Q: What does GGA-PBEsol give for orthorhombic cesium lead bromide (Pnma)?
A: The unit cell volume (20 atoms) is 734.7 Å³.

Task: estimate the r²SCAN+rVV10 result for rock-salt RbBr (Fm-3m).
Answer: cell volume 321.0 Å³, number of formula units Z 4 and volume per atom 40.12 Å³

Task: estimate the r²SCAN result for Au1 I4 Rb5 (I4/mmm).
Answer: unit cell volume 984.8 Å³ and number of atoms in the cell 20

Q: What does r²SCAN+D3(BJ) give for Al2 In1 N4 Sc1 (P3m1)?
A: The cell volume (8 atoms) is 100.2 Å³.

Q: What does SevenNet-l3i5 (machine-learned potential) give for Fe9 Se8 (Fm-3m)?
A: The cell volume V is 1248 Å³, the number of atoms in the cell is 68 and the volume per atom is 18.36 Å³.

Task: estimate the DFT-LDA result for Ti4ZnAlN2 (P-6m2).
Answer: volume of the unit cell 100.2 Å³ and number of atoms in the cell 8

Q: What does DFT-LDA give for lithium zinc phosphide (F-43m)?
A: The volume of the unit cell is 176.6 Å³ and the number of atoms in the cell is 12.

Task: estimate the r²SCAN result for O3 Pb1 Ra1 (Pm-3m).
Answer: unit cell volume 81.75 Å³, number of atoms in the cell 5 and volume per atom 16.35 Å³

Q: What does HSEsol give for Ag1 Ba1 Sb1 (P63/mmc)?
A: The unit cell volume (6 atoms) is 183.8 Å³.

Task: estimate the HSE result for RhIn2 (I4/mcm).
Answer: volume of the conventional unit cell (12 atoms) 241.7 Å³

Task: estimate the r²SCAN result for Ac3 Ce2 N6 U1 (C2/m).
Answer: unit-cell volume (Z = 2) 430.3 Å³

Q: What does SevenNet-0+D3(BJ) (machine-learned potential) give for cytosine monohydrate (C4H7N3O2) (P21/c)?
A: The unit cell volume is 571.3 Å³ and the number of formula units Z is 4.

Q: What does PET-OMAD-S (machine-learned potential) give for Cs3 H4 K1 (Pm-3m)?
A: The cell volume V is 230.1 Å³ and the number of formula units Z is 1.

Task: estimate the rigid-ion Morse (force field) result for Mg2ZrTiO6 (R3).
Answer: unit-cell volume (hexagonal axes, 30 atoms) 329.9 Å³

Q: What does DFT-LDA give for iron selenide (P4/nmm) (remark: doubtful)?
A: The unit cell volume (4 atoms) is 68.09 Å³.

Q: What does GGA-PBE give for RbScO2 (R-3m)?
A: The unit cell volume (hexagonal axes) is 180.0 Å³ and the number of atoms in the cell is 12.

Task: estimate the r²SCAN+rVV10 result for SbAs3Te6 (P21/m).
Answer: unit-cell volume (Z = 2) 609.0 Å³ and volume per atom 30.45 Å³

Task: estimate the vdW-DF3-opt1 result for Ag1 Au1 Ca2 Se2 Te4 Y2 (Amm2).
Answer: volume of the unit cell (24 atoms) 632.9 Å³ and volume per atom 26.37 Å³

Task: estimate the PET-MAD-S 1.6+D3(BJ) (machine-learned potential) result for monoclinic cesium tin chloride (P21/c) (remark: doubtful: it relaxed to a cell whose proportions differ from the given one's by over 8%).
Answer: unit cell volume (20 atoms) 673.7 Å³

Q: What does MACE-MPA-0 (machine-learned potential) give for H2 N1 Na1 (I-4)?
A: The unit cell volume (32 atoms) is 408.6 Å³.

Q: What does PET-OMat-S (machine-learned potential) give for indium(I) chloride (Cmcm)?
A: The cell volume is 249.4 Å³ and the number of formula units Z is 4.

Task: estimate the MS0 result for La1 Ni2 P2 (I4/mmm).
Answer: unit-cell volume 151.7 Å³ and number of formula units Z 2

Q: What does r²SCAN give for CaCeY2N4 (P2/m)?
A: The volume of the conventional unit cell is 120.6 Å³ and the number of formula units Z is 1.

Q: What does GGA-PBEsol give for Ge1 Pt1 Zr1 (Pnma)?
A: The volume of the unit cell is 201.5 Å³ and the number of atoms in the cell is 12.

Task: estimate the GGA-PBEsol result for Ge2N2O (Cmc21).
Answer: unit cell volume (20 atoms) 279.4 Å³

Q: What does DFT-LDA give for Mo1 S2 Te2 W1 (P-6m2)?
A: The unit-cell volume is 122.3 Å³ and the number of formula units Z is 1.

Task: estimate the r²SCAN+rVV10 result for La2ZrN (Immm).
Answer: conventional cell volume 206.3 Å³ and number of formula units Z 2

Q: What does rVV10 give for Bi8 Te9 (R-3m)?
A: The unit cell volume (hexagonal axes, 51 atoms) is 1848 Å³.

Q: What does r²SCAN give for Au1 In2 Ir1 Mg4 (P-6m2)?
A: The unit cell volume is 160.1 Å³ and the number of atoms in the cell is 8.

Task: estimate the r²SCAN+rVV10 result for As4 S36 (C222).
Answer: cell volume 2149 Å³ and number of formula units Z 2

Task: estimate the MACE-MPA-0+D3(BJ) (machine-learned potential) result for O11 Ta2 W2 (R-3m).
Answer: cell volume V (hexagonal axes, Z = 3) 736.2 Å³

Task: estimate the PET-OMat-S (machine-learned potential) result for Au6 Cu1 In2 (P42/mnm).
Answer: unit cell volume 326.5 Å³, number of atoms in the cell 18 and volume per atom 18.14 Å³